Simulation summary

LaRh2GeBi [P4/nmm] was studied in DFT (r2SCAN), where its plasma frequency equals 3.48 eV, its rms Fermi velocity equals 4.36 ×10⁵ m/s, its resistivity times mean free path equals 18.7 ×10⁻¹⁶ Ω m², its lowest plasma frequency equals 1.55 eV, its highest plasma frequency equals 4.12 eV and its resistivity times mean free path along best axis equals 13.4 ×10⁻¹⁶ Ω m². Sr2CuAu4Ge3 [P-4m2] was studied in DFT (r2SCAN), where its plasma frequency equals 4.50 eV, its rms Fermi velocity equals 6.81 ×10⁵ m/s, its resistivity times mean free path equals 17.6 ×10⁻¹⁶ Ω m², its lowest plasma frequency equals 3.63 eV, its highest plasma frequency equals 4.87 eV and its resistivity times mean free path along best axis equals 14.7 ×10⁻¹⁶ Ω m². NaLaCo4P4 [P4/mmm] was studied in DFT (r2SCAN), where its plasma frequency equals 3.85 eV, its rms Fermi velocity equals 3.98 ×10⁵ m/s, its resistivity times mean free path equals 14.0 ×10⁻¹⁶ Ω m², its lowest plasma frequency equals 3.33 eV, its highest plasma frequency equals 4.09 eV and its resistivity times mean free path along best axis equals 12.4 ×10⁻¹⁶ Ω m². Within DFT (r2SCAN), ZrNb2Ge2 [P4/mbm] is found to have a plasma frequency of 2.71 eV, a rms Fermi velocity of 4.37 ×10⁵ m/s, a resistivity times mean free path of 30.4 ×10⁻¹⁶ Ω m², a lowest plasma frequency of 2.55 eV, a highest plasma frequency of 3.02 eV and a resistivity times mean free path along best axis of 23.7 ×10⁻¹⁶ Ω m².